Compound	Space group	Theory	Remark	Formation energy referenced to the R3 phases of CsRb₂LaI₆ and CsK₂LaI₆ [meV/atom]
CsI₆KLaRb	No. 146	LDA	doubtful: it includes the strain energy of another functional's geometry	-1.187